Simulation summary

Task: estimate the r2SCAN result for HgMgCeLi [F-43m].
Answer: unit cell volume (Z = 4) 386.7 Å³

Q: What does PET-OMat-S (machine-learned potential) give for InYSe3 [P2_1/m]?
A: The unit-cell volume is 323.4 Å³ and the number of atoms in the cell is 10.

Q: What does PET-OMat-S (machine-learned potential) give for Hf4S7Se [R3m]?
A: The volume of the unit cell (hexagonal axes) is 849.2 Å³ and the number of formula units Z is 3.

Task: estimate the MACE-MPA-0 (machine-learned potential) result for HfNb2Au9 [P-3m1].
Answer: unit cell volume (12 atoms) 221.3 Å³ and volume per atom 18.44 Å³

Task: estimate the RPBE result for In3PAs2 [P3m1].
Answer: unit cell volume (Z = 1) 179.3 Å³

Task: estimate the r2SCAN result for Ta2Tl2O7 [Fd-3m].
Answer: unit cell volume (Z = 8) 1199 Å³

Task: estimate the r2SCAN result for BiSnGa [I4mm].
Answer: volume of the conventional unit cell 155.3 Å³, number of formula units Z 2 and volume per atom 25.88 Å³

Task: estimate the MACE-MPA-0 (machine-learned potential) result for AgMoCa2O6 [C2/m].
Answer: unit-cell volume (Z = 2) 274.6 Å³

Q: What does HSE06 give for CrMn3O6 [Ia-3]?
A: The unit-cell volume (Z = 8) is 820.8 Å³ and the volume per atom is 10.26 Å³.

Task: estimate the HSE06 result for SnSe2 [Fd-3m].
Answer: unit cell volume 1302 Å³ and number of atoms in the cell 48

Q: What does r²SCAN+U+rVV10 give for Mn2PbCsCl8 [P-3]?
A: The conventional cell volume is 345.0 Å³ and the number of formula units Z is 1.

Task: estimate the PBEsol result for Al3P2As [Cm].
Answer: cell volume 511.3 Å³, number of atoms in the cell 24 and volume per atom 21.30 Å³

Q: What does HSE12s give for La2Pd2PBiO2 [P4mm]?
A: The cell volume (8 atoms) is 157.0 Å³.

Task: estimate the LDA result for Si7C [I-42m].
Answer: cell volume V (Z = 2) 267.8 Å³ and volume per atom 16.74 Å³

Task: estimate the r²SCANh result for HfTiO4 [Cmmm].
Answer: unit-cell volume 136.7 Å³ and number of atoms in the cell 12

Q: What does r2SCAN give for Hf3NiS6 [Pnma]?
A: The conventional cell volume is 797.6 Å³ and the number of atoms in the cell is 40.

Task: estimate the rVV10 result for NiMnSe2 [P-4m2].
Answer: conventional cell volume 76.13 Å³, number of formula units Z 1 and volume per atom 19.03 Å³

Q: What does PBEsol give for SnMnTl2Te4 [I-42m]?
A: The volume of the unit cell is 486.0 Å³ and the number of formula units Z is 2.

Task: estimate the r2SCAN result for Al2BaC2 [P-3m1].
Answer: volume of the unit cell (Z = 1) 76.40 Å³

Task: estimate the SCAN result for GaNiCo2 [P4/mmm].
Answer: unit cell volume 45.05 Å³ and number of atoms in the cell 4

Task: estimate the MACE-MPA-0 (machine-learned potential) result for RuVMo2N2 [Amm2].
Answer: cell volume V 141.3 Å³, number of atoms in the cell 12 and volume per atom 11.78 Å³

Task: estimate the PBE0 result for ZnB12O14(OH)10 [P21/c].
Answer: unit-cell volume (94 atoms) 851.6 Å³

Q: What does PBE give for chalcopyrite SnZnP2?
A: The cell volume (16 atoms) is 371.9 Å³.

Q: What does PBEsol give for CdZnZrLu [I4/mmm]?
A: The cell volume V is 329.3 Å³, the number of formula units Z is 4 and the volume per atom is 20.58 Å³.

Q: What does PBEsol give for Ni8GaAs2 [Immm]?
A: The cell volume (Z = 2) is 253.2 Å³.

Q: What does r²SCANh give for Al2FeO4 [I4_1/amd]?
A: The conventional cell volume (28 atoms) is 267.7 Å³.

Task: estimate the PET-OMat-S+D3(BJ) (machine-learned potential) result for AlGaAs2 [C2/m].
Answer: conventional cell volume 375.2 Å³ and number of formula units Z 4

Q: What does MACE-MPA-0 (machine-learned potential) give for A-type Gd2O3?
A: The unit cell volume (5 atoms) is 72.16 Å³.

Task: estimate the r2SCAN result for HoMnSi [Pnma].
Answer: volume of the conventional unit cell 224.8 Å³ and number of formula units Z 4

Task: estimate the PBE result for AuVNb2 [Ama2].
Answer: cell volume V (Z = 4) 270.4 Å³ and volume per atom 16.90 Å³

Task: estimate the r2SCAN result for SnNaF5 [C2/c].
Answer: unit-cell volume 437.6 Å³ and number of atoms in the cell 28

Q: What does WC give for SnHf2Mg [P4/mmm]?
A: The cell volume (4 atoms) is 83.29 Å³ and the volume per atom is 20.82 Å³.